## RuTiBaO₆ in P3̄1m
r²SCAN results
unit cell volume (18 atoms): 265.8 Å³
volume per atom: 14.77 Å³

## IrNbB in Pnma
r²SCAN results
unit cell volume (12 atoms): 150.6 Å³
volume per atom: 12.55 Å³